GaLaSe₂ (P2₁/m) / r2SCAN+rVV10 / volume: 24.6 Å³ per atom
Pt₉Pd₂V (P4/mmm) / r²SCAN / mean Bader charge (V): 1.45 e / mean Bader charge (Pd): 0.16 e / mean Bader charge (Pt): -0.20 e
Zn₂HfMg (110) surface (Fm3̄m), d_slab = 6.9 Å / r²SCAN / work function: 4.51 eV
PaAcSr₂P₄ (P2/m) / r2SCAN+rVV10 shifted to the HSE06 gap / refractive index at long wavelengths: 3.31 / electronic permittivity: 11.0 / refractive index at 589 nm: 3.51 / birefringence at long wavelengths: 0.289 / birefringence at 589 nm: 0.699 / onset of direct absorption at 1 per μm: 1.06 eV
aluminum monoxycarbide (P4̄m2), biaxially strained by -1% in the (001) plane / r²SCAN / lowest optical phonon at the zone centre (negative if imaginary): 306.5 cm⁻¹ / mean lattice thermal conductivity at 300 K: 55.89 W/(m K) / lattice thermal conductivity across the c axis at 300 K: 62.92 W/(m K) / lattice thermal conductivity along the c axis at 300 K: 41.84 W/(m K) / mean lattice thermal conductivity at 300 K with a single isotope of each element: 56.02 W/(m K)
Cu₂LuMg (Fm3̄m) / r²SCAN / lattice constant a: 6.501 Å / density: 7.889 g/cm³ / mean distance to the nearest neighbour: 2.815 Å / shortest distance from Cu to another atom: 2.815 Å
CaHfWO6 (P-31c), at 300 K / r²SCAN / cubic forces at classical thermal displacements percent of harmonic: 14 / four phonon percent of heat carrying phonons scattering: 6 / tunnelling percent of conductivity: 9
hafnia (Pca2₁), Sc_Hf-Sc_Hf pair / PBE0 / transition level above valence band (0/-2): 1.70 eV
Ir₄CrV₃Mn₈ (Pm3̄m) / r²SCAN (remark: doubtful) / formation energy: -0.45 eV per atom
film of rhombohedral Ga₃PO₇ (112̄0) on SiC (100) [F4̄3m] / r2SCAN+rVV10 / shortest distance across: 1.59 Å
Ir₂TiSc (P4/mmm) / r²SCAN / reflectance (450 nm): 51 % / reflectance (550 nm): 52 % / reflectance (633 nm): 55 % / reflectance (650 nm): 56 %
film of AlNi on HfO₂ / r²SCAN (remark: a learned potential made the glass) / work function of the parted electrode: 4.250 eV / unrelaxed work of separation: 2.146 J/m²
FeAg₂F₆ (010) surface (C2/m), Ag-terminated, with 2 F beneath / r²SCAN / outer atoms move out from slab middle (Ag): -0.09 Å
Ga₃AgPt₄Sr₂ (P4̄m2) / r²SCAN / reflectance (450 nm): 48 % / reflectance (550 nm): 56 % / reflectance (633 nm): 60 % / reflectance (650 nm): 61 %
C₅H₆O₆U (P2₁/c) / r2SCAN+rVV10 / electrons per atom (filled shells, U 6d): 1.7 / band centre from the valence band top (filled shells, U 6d): -3.16 eV / electrons per atom (filled shells, U 5f): 2.6 / band centre from the valence band top (filled shells, U 5f): -1.25 eV / electrons per atom (filled shells, H 1s): 0.7 / band centre from the valence band top (filled shells, H 1s): -3.45 eV
BeHg₃S₄ (I4̄2m) / r²SCAN / gap slope with pressure: 33.2 meV/GPa / calculated gap slope with log volume: -2.22 eV / calculated least direct gap slope with log volume: -2.22 eV / hydrostatic bulk modulus: 67.0 GPa